DFT results

1. Co₂Sb₃(101̄1) surface in #167, 5.2 Å film: PBEsol+DMFT γ 29.080 mJ/(mol K²)
2. PdAuSn in #160: PBEsol+DMFT γ 2.832 mJ/(mol K²)